Simulation summary

r²SCAN run on Ce6PSe3S2 (space group C2/m) finished: total magnetic moment per atom = 0.0 μB/atom
r²SCAN run on ordered UGe1.5Si1.5 (space group Pmmm, no. 47) finished: enthalpy of formation = -0.3 eV atom⁻¹
r²SCAN+U+rVV10 run on KTiSn2Cl8 (potassium titanium tin chloride) (space group P2/m, no. 10) finished: Sn 5p orbital occupancy per atom = 1.3, Cl 3p orbital occupancy per atom = 5.5, occupied Cl 3p band centre relative to the VBM = -2.97 eV
r²SCAN run on Sc6As2P3Te (space group C2/m) finished: Sc 3d orbital occupancy per atom = 1.8, As 4s orbital occupancy per atom = 1.6, mean energy of the filled arsenic 4s states measured from the Fermi level = -10.95 eV, As 4p orbital occupancy per atom = 4.1, mean energy of the filled arsenic 4p states measured from the Fermi level = -2.83 eV, P 3p orbital occupancy per atom = 4.1
GAM run on In2Ga2As3Sb (space group P3m1, no. 156), P = 2 GPa finished: frequency of the lowest Γ-point optical mode (negative values denote imaginary frequencies) = 30.52 cm^-1
r²SCAN+rVV10 run on Sb4Te2Se (space group R-3m, no. 166) finished: Sb 5s PDOS at EF (states/eV/Sb atom) = 0.006, Sb 5p PDOS at EF (states/eV/Sb atom) = 0.043, Te 5s PDOS at EF (states/eV/Te atom) = 0.006, Te 5p PDOS at EF (states/eV/Te atom) = 0.021, Se 4p PDOS at EF (states/eV/Se atom) = 0.004
r²SCAN+U run on Ba2Ag2CuZnF14 (space group C2/c) finished: Vzz(Ag) = -2.54 ×10²¹ V/m², EFG asymmetry (Ag) = 0.28, Vzz(Ba) = -3.92 ×10²¹ V/m², EFG asymmetry (Ba) = 0.54, Ba quadrupolar coupling constant CQ (absolute value) = 22.4 MHz, Ba NQR frequency ν_NQR (highest line) = 11.7 MHz
SCAN run on Ir, shear strain of +3% between the [110] and [001] directions finished: DOS near EF (about ±0.2 eV) = 0.775 states/eV per atom, average electron speed at the Fermi level = 8.905 10⁵ m/s, E_strained − E_unstrained = 11.96 meV/atom, shear stress σs = 9.377 GPa